compound, symmetry, system, theory, result
Pt2PdAu9, P4/mmm, "Au_Pt[0], 24-atom cell", HSE, density of states within about 0.4 eV of the Fermi energy 0.252 states/eV per atom
Ta2OsRu, C2, -, optB88-vdW, density of states within about 0.4 eV of the Fermi energy 0.707 states/eV per atom
MoCuAl4, P4/mmm, "vanadium on the Mo site, 1 in 4", HSE, density of states within about 0.4 eV of the Fermi energy 0.393 states/eV per atom; spin polarization P close to the Fermi level 5.81 %; maximum local spin moment 2.633 μ_B
La3Pt2O7, I4/mmm, -, r²SCAN+rVV10, density of states within about 0.4 eV of the Fermi energy 0.119 states/eV per atom
HfTe, P4/nmm, -, BEEF-vdW, density of states within about 0.4 eV of the Fermi energy 0.713 states/eV per atom; Hill-averaged shear modulus GH 28.06 GPa; aggregate Young's modulus Y (VRH) 69.23 GPa; elastic constant C11 132.7 GPa; elastic constant C12 82.42 GPa; elastic constant C13 15.53 GPa
Ta2NbWCo8, P3m1, -, vdW-DF-cx, density of states within about 0.4 eV of the Fermi energy 1.517 states/eV per atom; spin polarization P close to the Fermi level -11.13 %; maximum local spin moment 0.968 μ_B
NiBiTe, P3m1, "Sb_Bi, 1 in 9", HSE, density of states within about 0.4 eV of the Fermi energy 0.328 states/eV per atom
D019 WIr3, -, "Ag_Ir, 1 in 18", HSE, density of states within about 0.4 eV of the Fermi energy 0.438 states/eV per atom
Ir3ZnGa2, P4/mmm, "Ni_Zn, 1 in 4", HSE, density of states within about 0.4 eV of the Fermi energy 0.160 states/eV per atom; spin polarization P close to the Fermi level 0.59 %; total magnetic moment per cell 1.651 μ_B; maximum local spin moment 1.333 μ_B
VFe2C, Pna21, -2.25% uniaxial strain along [100], GGA-PBEsol, density of states within about 0.4 eV of the Fermi energy 0.956 states/eV per atom; spin polarization P close to the Fermi level -14.79 %; maximum local spin moment 0.773 μ_B; energy difference ΔE with respect to the unstrained lattice 5.329 meV atom⁻¹; tension-positive uniaxial stress -8.111 GPa
Ta5Mo, P4/mmm, -, mBEEF, density of states within about 0.4 eV of the Fermi energy 1.137 states/eV per atom
FeCo3N4, P-43m, -, TM, density of states within about 0.4 eV of the Fermi energy 0.681 states/eV per atom